Calculated properties

Calculations on tetragonal Ag4 Sb1 Sn1 (space group P4mm) with r2SCAN meta-GGA yield a colour CIELAB (L*) of 82, a colour CIELAB (a*) of -2, a colour CIELAB (b*) of -5 and a colour CIELAB (C*) of 5.

With r2SCAN meta-GGA, we obtain for W at infinite dilution in Ti2AlC MAX phase (remark: it replaces Ti) a heat of solution at saturation of 0.15 eV and a change of volume of -3.9 Å³ per solute atom.

With PET-OMAD-S (machine-learned potential), we obtain for trigonal Be5 Cd1 Te6 (space group P31m) a lowest optical phonon at the zone centre (negative if imaginary) of 51.40 cm⁻¹.

With HSE06 hybrid DFT, we obtain for triclinic Bi9 O26 Si6 (space group P1) a sizes of the largest moments within atomic spheres (O) of 0.54 μB.

With r2SCAN+rVV10 with HSE06 band edges, we obtain for monolayer GeBi2Te4 stacked on monolayer MoSe2 an electron barrier from the lower sheet into the upper of -0.887 eV.

Calculations on monoclinic La3 N4 Y1 (space group P2/c) with r2SCAN meta-GGA yield an electron density of states mass of 0.84 m_e, an effective density of conduction states at 300 K of 1.9e+19 per cm³, a distance to the next conduction band of 0.00 eV, a hole mass of 0.69 m_e, a hole density of states mass of 1.7 m_e and an effective density of valence states at 300 K of 5.6e+19 per cm³.

Calculations on HfIr2Pd (space group P4/mmm) with r2SCAN meta-GGA yield a reflectance (450 nm) of 53 %, a reflectance (550 nm) of 46 %, a reflectance (633 nm) of 50 % and a reflectance (650 nm) of 51 %.

With DFT (PBEsol), we obtain for trigonal Be1 Cd1 S1 Se1 (space group P3m1) a mean electron mass of 0.15 electron masses.

With HSE06 hybrid DFT, we obtain for monoclinic C8H12N12 (space group P21/c) a calculated least direct gap of 3.24 eV and a calculated band gap with spin-orbit coupling of 3.24 eV.

Calculations on La2Ni4SnSb3 (space group P-4m2) with r2SCAN meta-GGA yield a states at the Fermi level of 0.53 per eV per atom.

With r2SCAN+rVV10, we obtain for monoclinic C10H7BF2 (space group P21/c) a field gradient Vzz (B) of 3.00 ×10²¹ V/m², a field gradient's asymmetry (B) of 0.79, a quadrupole coupling size (B) of 2.94 MHz and a highest NQR line (B) of 1.62 MHz.

Calculations on rhombohedral Co1 Cu5 Pt1 (space group R3m) with r2SCAN meta-GGA yield a volume of 12 Å³ per atom.